Computed values

Formula; Space group; Method; Result
Be2TiO4; #148; DFT (r2SCAN); "volume of the unit cell (hexagonal axes) 1234 Å³; number of formula units Z 18; volume per atom 9.790 Å³"
h-ScN; P63/mmc; PET-MAD-S 1.6 (machine-learned potential); "volume of the unit cell 53.27 Å³; number of atoms in the cell 4; volume per atom 13.32 Å³"
MgInAl; #74; PET-OMAD-S (machine-learned potential); "volume of the unit cell 263.9 Å³; number of formula units Z 4"
Ni2Sn2Al; P-3m1; r2SCAN+rVV10; "volume of the unit cell 81.87 Å³; number of formula units Z 1"
Pd2CdTe; #139; DFT (r2SCAN); "volume of the unit cell 147.9 Å³; number of atoms in the cell 8; volume per atom 18.49 Å³"
wurtsalt ZnZrN2; -; r2SCANh; "volume of the unit cell 48.92 Å³; number of atoms in the cell 4"
Co28Al; I-43m; DFT (r2SCAN); "volume of the unit cell 633.9 Å³; number of formula units Z 2"
GeSnO3; #221; DFT (PBE); "volume of the unit cell (5 atoms) 66.06 Å³; volume per atom 13.21 Å³"